Computed values

formula, space group, theory, remark, result
AsMn2NaTe, No. 109, r²SCAN+rVV10, -, unit cell volume 488.4 Å³; number of atoms in the cell 20
Co2CrMnZr2, No. 63, PBEsol, doubtful, unit cell volume (24 atoms) 330.5 Å³
Ge3S2SeSnTe, No. 8, MACE-MPA-0 (machine-learned potential), -, unit cell volume (32 atoms) 795.2 Å³
antifluorite dicalcium germanide, -, r2SCAN, -, unit cell volume (Z = 4) 370.1 Å³
CuLaS2, No. 51, MACE-MPA-0 (machine-learned potential), -, unit cell volume (Z = 2) 200.8 Å³; volume per atom 25.10 Å³
B2CoW2, No. 127, SevenNet-0 (machine-learned potential), -, unit cell volume (10 atoms) 104.6 Å³
Ge2HfSi2Ti, No. 22, PET-OMat-S (machine-learned potential), -, unit cell volume 389.1 Å³; number of formula units Z 4
Hf4S2Se5Te, No. 156, rev-vdW-DF2, -, cell volume 295.8 Å³; number of formula units Z 1; volume per atom 24.65 Å³
HfN2Zn, No. 156, HSE06, -, conventional cell volume (Z = 1) 48.40 Å³
B2Ba3O12Ti3, No. 157, r2SCAN, -, volume of the conventional unit cell (20 atoms) 258.0 Å³
TaSbO5, I4mm, PBEsol, -, volume of the conventional unit cell 262.1 Å³; number of atoms in the cell 14
HfZr3O8, P-4m2, AM05, -, cell volume (12 atoms) 132.6 Å³
CoGeNiSi, No. 6, PBEsol, -, conventional cell volume (Z = 2) 98.11 Å³
AsLaOTc, No. 129, r2SCAN, -, unit cell volume 148.2 Å³; number of formula units Z 2
ilmenite-type LiNbO3, R-3, SevenNet-l3i5 (machine-learned potential), -, "unit cell volume (hexagonal axes, Z = 6) 350.5 Å³; volume per atom 11.68 Å³"
LiInTe2, Pnnm, PBEsol, -, cell volume V (Z = 2) 213.2 Å³
H2As2ZrO6, P-3m1, LDA, -, volume of the conventional unit cell (Z = 1) 141.1 Å³; volume per atom 12.83 Å³
CoIr2P3Rh3, No. 47, r2SCAN, -, cell volume V (Z = 2) 245.3 Å³; volume per atom 13.63 Å³
CaS2Sr, No. 123, PBEsol, -, unit cell volume 98.38 Å³; number of formula units Z 1
AgF6InRb, No. 5, PET-MAD-S 1.6 (machine-learned potential), -, volume of the unit cell 350.2 Å³; number of atoms in the cell 18
alpha-PbO2-type titanium dioxide, -, PBEsol, -, unit cell volume 122.0 Å³; number of formula units Z 4
C6Si2TiW3, No. 156, MACE-MPA-0 (machine-learned potential), -, cell volume V (12 atoms) 143.4 Å³
hafnium diselenide (HfSe2), No. 194, PBE+D3(BJ), -, unit-cell volume (Z = 2) 145.0 Å³
L12 Ir3Ta, No. 221, HSE06, -, cell volume V 58.59 Å³; number of atoms in the cell 4
BaH2Pd, No. 166, BEEF-vdW, -, cell volume V (hexagonal axes) 253.1 Å³; number of atoms in the cell 12
CsCl-type AlRh, -, MACE-MPA-0 (machine-learned potential), -, cell volume V (2 atoms) 27.03 Å³; volume per atom 13.51 Å³
OZr2, No. 164, r2SCAN, -, volume of the unit cell 48.27 Å³; number of formula units Z 1
VCr7Fe, Fmm2, r2SCAN, -, unit-cell volume (36 atoms) 414.5 Å³
In7Al, Fm-3m, LDA, -, volume of the conventional unit cell 753.9 Å³; number of atoms in the cell 32
LiMg4Sb3, No. 166, r²SCAN+rVV10, -, "volume of the conventional unit cell (hexagonal axes, 48 atoms) 1212 Å³"
AlO6Sc2Y, No. 123, MACE-MPA-0 (machine-learned potential), -, unit cell volume 132.0 Å³; number of atoms in the cell 10; volume per atom 13.20 Å³
O4SiSn, No. 7, PBEsol, -, cell volume V 211.3 Å³; number of formula units Z 2